Computed values

Within MACE-MPA-0 (machine-learned potential), monoclinic S7Y2Zr2 in C2/m is found to have a cell volume V (22 atoms) of 636.2 Å³.